Calculated properties

Formula & Space group & Case & Theory & Remark & Result \\
\hline
chalcostibite copper antimony disulfide & - & Te incorporated on the Sb sublattice (Te_{Sb}) & HSE06 & further charges may be stable & transition level ε(+/-) measured from the VBM 0.76 eV; transition level ε(+/-) measured down from the CBM 0.86 eV \\
bixbyite dysprosium oxide & - & C in an interstitial position (C_{i}) & r2SCAN with HSE06 band edges & 4f levels left out & transition level ε(0/-) measured from the VBM 3.68 eV; transition level ε(0/-) measured down from the CBM 1.81 eV; transition level ε(-/2-) measured from the VBM 4.50 eV; transition level ε(-/2-) measured down from the CBM 0.98 eV \\
BeSiAsP & Cc & C incorporated on the As sublattice (C_{As}) & r2SCAN with HSE06 band edges & - & transition level ε(0/-) measured from the VBM 0.05 eV; transition level ε(0/-) measured down from the CBM 1.66 eV \\
ordered In0.75Al0.25N & Cm & Sn incorporated on the In sublattice (Sn_{In}), site 2a at 0.49 0 0.49 & r2SCAN with HSE06 band edges & further charges may be stable; Its formation energy is below zero at every Fermi level, so either the crystal takes up this defect in bulk, or a competing phase that would limit it isn't listed & transition level ε(+/0) measured from the VBM 1.40 eV; transition level ε(+/0) measured down from the CBM 0.01 eV \\
Ca2Mg2GeSi & P4mm & Si vacancy (V_{Si}) & r2SCAN with HSE06 band edges & further charges may be stable & transition level ε(2+/+) measured from the VBM 0.45 eV; transition level ε(2+/+) measured down from the CBM 0.04 eV; transition level ε(+/0) measured from the VBM 0.48 eV; transition level ε(+/0) measured down from the CBM 0.01 eV \\
In4Sn3O12 & P1 & Mg incorporated on the In sublattice (Mg_{In}), site 1a at 0.53 0.29 0.18 & r2SCAN with HSE06 band edges & - & transition level ε(0/-) measured from the VBM 1.15 eV; transition level ε(0/-) measured down from the CBM 1.60 eV \\
zircon-type scandium vanadate & - & Sc vacancy (Vac_{Sc}) & HSE06 & further charges may be stable & transition level ε(2+/+) measured from the VBM 0.85 eV; transition level ε(2+/+) measured down from the CBM 3.39 eV; transition level ε(+/-) measured from the VBM 1.38 eV; transition level ε(+/-) measured down from the CBM 2.87 eV \\
chalcopyrite silver aluminum sulfide & - & Cl incorporated on the S sublattice (Cl_{S}) & r2SCAN with HSE06 band edges & - & transition level ε(+/0) measured from the VBM 2.99 eV; transition level ε(+/0) measured down from the CBM 0.16 eV; transition level ε(0/-) measured from the VBM 3.02 eV; transition level ε(0/-) measured down from the CBM 0.13 eV \\
columbite-type magnesium niobate & - & Mg vacancy (V_{Mg}) & r2SCAN with HSE06 band edges & further charges may be stable & transition level ε(+/2-) measured from the VBM 1.39 eV; transition level ε(+/2-) measured down from the CBM 3.81 eV \\
Sr2TaN3 & C2/c & Sr antisite on the Ta site (Sr_{Ta}) & HSE06 & - & transition level ε(3+/2+) measured from the VBM 1.09 eV; transition level ε(3+/2+) measured down from the CBM 2.42 eV; transition level ε(0/3-) measured from the VBM 2.42 eV; transition level ε(0/3-) measured down from the CBM 1.09 eV \\
Mg2B24C & P-4n2 & Al incorporated on the C sublattice (Al_{C}) & r2SCAN with HSE06 band edges & further charges may be stable & transition level ε(3+/+) measured from the VBM 0.21 eV; transition level ε(3+/+) measured down from the CBM 3.18 eV; transition level ε(+/0) measured from the VBM 1.05 eV; transition level ε(+/0) measured down from the CBM 2.34 eV; transition level ε(0/-) measured from the VBM 1.74 eV; transition level ε(0/-) measured down from the CBM 1.66 eV \\
alpha-quartz silica & - & C incorporated on the O sublattice next to Mg incorporated on the Si sublattice (C_{O}–Mg_{Si}) & PBE0 & C_O–Mg_Si(+2) has rearranged away from the named sites; C_O–Mg_Si(+2) may not be converged; C_O–Mg_Si(+1) may not be converged & transition level ε(2+/+) measured from the VBM 3.55 eV \\
Ca3AsN & Pnma & N on As's site & r2SCAN with HSE06 band edges & - & transition level ε(0/-) measured from the VBM 1.63 eV; transition level ε(0/-) measured down from the CBM 0.07 eV \\
Bi2Si2O7 & C2/m & native Bi interstitial (Bi_{i}) & HSE06 & - & transition level ε(3+/+) measured from the VBM 1.41 eV; transition level ε(3+/+) measured down from the CBM 2.07 eV \\
MgSiAsP & Cc & O incorporated on the P sublattice (O_{P}) & r2SCAN with HSE06 band edges & - & transition level ε(+/0) measured from the VBM 1.04 eV; transition level ε(+/0) measured down from the CBM 0.82 eV; transition level ε(0/-) measured from the VBM 1.38 eV; transition level ε(0/-) measured down from the CBM 0.49 eV \\
ZnSiAsP & I212121 & Co incorporated on the Zn sublattice (Co_{Zn}) & r2SCAN with HSE06 band edges & further charges may be stable & transition level ε(0/-) measured from the VBM 1.21 eV; transition level ε(0/-) measured down from the CBM 0.60 eV \\